Simulation summary

formula, space group, functional, result
rock-salt PbSe, Fm-3m, rSCAN, unit cell volume (Z = 4) 233.9 Å³
rhombohedral CoCu, "R3̄m, no. 166", MACE-MPA-0 (machine-learned potential), "conventional cell volume (hexagonal axes, 6 atoms) 68.69 Å³"
Ba2Mg4Bi3Sb, P3m1, DFT (r2SCAN), cell volume V (10 atoms) 338.5 Å³
hexagonal ZrWN₂, "P6̄, no. 174", DFT (PBEsol), cell volume 138.2 Å³; number of formula units Z 3
sillimanite (Al₂SiO₅), "Pnma, no. 62", PET-MAD-S 1.6 (machine-learned potential), conventional cell volume 332.7 Å³; number of formula units Z 4
monoclinic As₂Se₃, "C2/m, no. 12", DFT (r2SCAN), cell volume V 511.2 Å³; number of atoms in the cell 20
cubic NiSe₂, "Pa3̄, no. 205", DFT-LDA, volume of the conventional unit cell (Z = 4) 193.9 Å³
orthorhombic ScTa₂B₂O, "Cmmm, no. 65", DFT (PBE), unit cell volume 138.8 Å³; number of formula units Z 2